Calculated properties

AuAg (No. 11) by SCAN+rVV10 => volume of the conventional unit cell (Z = 2) 67.44 Å³, volume per atom 16.86 Å³
Zr4Co3NiBi4 (No. 215) by vdW-DF3-opt2 => volume of the conventional unit cell (12 atoms) 236.2 Å³
Cu4SiTe4 (No. 17) by HSEsol => volume of the conventional unit cell (Z = 2) 403.7 Å³
FeRh4Zn2Sn (No. 123) by DFT-PBEsol => volume of the conventional unit cell 111.1 Å³, number of formula units Z 1
Mg4Ir10CoNiB4 (No. 83) by DFT-PBEsol => volume of the conventional unit cell 250.4 Å³, number of formula units Z 1
Ba3Fe4CrO12 (No. 146) by r2SCAN+U => volume of the conventional unit cell (hexagonal axes, Z = 3) 963.0 Å³
Ag2CuAl (P4/mmm) by vdW-DF-cx => volume of the conventional unit cell (4 atoms) 60.63 Å³
GaBAs2 (No. 166) by PET-OMat-S (machine-learned potential) => volume of the conventional unit cell (hexagonal axes) 191.1 Å³, number of atoms in the cell 12, volume per atom 15.92 Å³